HSE06 run on amorphous Hf₁₈.₁₈Si₁₈.₁₈N₁₈.₁₈O₄₅.₄₅, electrons trapped by the film itself (remark: this method missed its lab check in oxides; a learned potential made the glass) finished: 1σ site-to-site variation in the vertical trap level above EV, charge state change -1 to 0 = 0.30 eV, 1σ site-to-site variation in the vertical trap level above EV, charge state change -2 to -1 = 0.75 eV